Computed values

At the r2SCAN level, Ba3PaRu2O9 (P-3m1) shows a unit cell volume of 213.5 Å³ and a number of formula units Z of 1.

According to r2SCAN, NaHf4Zr2Al6C9Bi2 (P-3m1) has a volume of the conventional unit cell of 338.2 Å³, a number of formula units Z of 1 and a volume per atom of 14.09 Å³.

At the r2SCAN+SOC level, YHf2Al6 (P6/mmm) shows a unit cell volume (Z = 1) of 165.6 Å³.

According to PBE, CoPtIr2Si4 (Pm) has a volume of the unit cell of 112.7 Å³, a number of formula units Z of 1 and a volume per atom of 14.08 Å³.

According to r2SCAN, TiNbSb (I4mm) has a volume of the unit cell (Z = 2) of 111.5 Å³ and a volume per atom of 18.59 Å³.

At the r2SCAN level, BaPd2Si2 (P4/nmm) shows a cell volume (10 atoms) of 209.8 Å³ and a volume per atom of 20.98 Å³.

At the PET-OMat-S (machine-learned potential) level, Cu2MnF6 (C2/m) shows a volume of the unit cell (Z = 2) of 220.9 Å³.

According to PET-OMat-S (machine-learned potential), Fe3Co4Ge2 (P-3m1) has a conventional cell volume of 105.3 Å³ and a number of atoms in the cell of 9.

According to PET-OMat-S (machine-learned potential), HfIrSn (Pnma) has a cell volume of 237.3 Å³, a number of formula units Z of 4 and a volume per atom of 19.77 Å³.

At the r2SCAN level, ordered In0.8Ga0.2As0.4Sb0.6 (Cm) shows a conventional cell volume (20 atoms) of 622.0 Å³.

At the vdW-DF3-opt2 level, Mn2Al3Si3O11(OH)3 (P21/m) shows a conventional cell volume (50 atoms) of 457.5 Å³.

According to PBEsol, MgBe2Te3 (Cc) has a unit-cell volume of 610.5 Å³ and a number of atoms in the cell of 24.

At the HSE06 level, NaBaTaTcO6 (F-43m) shows a volume of the conventional unit cell of 505.2 Å³ and a number of atoms in the cell of 40.

According to r2SCAN, MnCu5AgBe3 (P4mm) has a conventional cell volume (Z = 1) of 110.0 Å³.

According to PBEsol, RbNa2ReO4 (I-4) has a unit-cell volume of 266.3 Å³ and a number of atoms in the cell of 16.

At the PET-OMat-S (machine-learned potential) level, ScTiCo2 (I4/mmm) shows a cell volume (8 atoms) of 113.4 Å³.

At the r2SCAN level, ZrTi2Al5 (I4/mmm) shows a cell volume V of 265.8 Å³, a number of atoms in the cell of 16 and a volume per atom of 16.61 Å³.

At the r2SCAN level, LaRhGe2 (Cmcm) shows a conventional cell volume of 330.9 Å³ and a number of formula units Z of 4.

At the r2SCAN level, Na2SrGeI6 (R3) shows a cell volume V (hexagonal axes) of 1188 Å³, a number of atoms in the cell of 30 and a volume per atom of 39.61 Å³.

At the PET-OMat-S (machine-learned potential) level, TaRuCN (P-6) shows a conventional cell volume of 135.4 Å³, a number of atoms in the cell of 12 and a volume per atom of 11.28 Å³.

According to PBE+D3(BJ), ordered Ti0.75Zr0.25S2 (P2/m) has a volume of the unit cell (12 atoms) of 226.6 Å³ and a volume per atom of 18.89 Å³.

According to PBEsol, TiNb4N5 (Immm) has a unit cell volume of 205.2 Å³, a number of atoms in the cell of 20 and a volume per atom of 10.26 Å³.

According to Stillinger-Weber (force field), CdZn3Se4 (Cm) has a conventional cell volume of 382.5 Å³ and a number of formula units Z of 2.

According to r2SCAN, TiFeBe2Ge (I4/mmm) has a conventional cell volume (20 atoms) of 238.8 Å³.

At the LDA level, Ta3SnS6 (P63/mcm) shows a unit-cell volume (20 atoms) of 401.0 Å³.

At the r2SCAN level, Cd5Hg2Se7 (R3m) shows a volume of the unit cell (hexagonal axes) of 1223 Å³, a number of formula units Z of 3 and a volume per atom of 29.13 Å³.

At the revTPSS level, Hf2Al (I4/mmm) shows a unit cell volume (Z = 2) of 118.2 Å³.

According to PBE, Zr2NiSiP (C2/m) has a cell volume of 314.2 Å³ and a number of atoms in the cell of 20.

At the r2SCAN level, NiAs-type SnCu (P63/mmc) shows a volume of the conventional unit cell (4 atoms) of 76.05 Å³ and a volume per atom of 19.01 Å³.

At the r2SCAN level, V4ReMo3 (Fmmm) shows a unit-cell volume (Z = 4) of 456.5 Å³.

According to PBE+D3(BJ), GaAlAsSb (R3m) has a conventional cell volume (hexagonal axes) of 308.9 Å³ and a number of formula units Z of 3.

According to r2SCAN, TaCo (R-3m) has a unit cell volume (hexagonal axes, 78 atoms) of 1090 Å³ and a volume per atom of 13.97 Å³.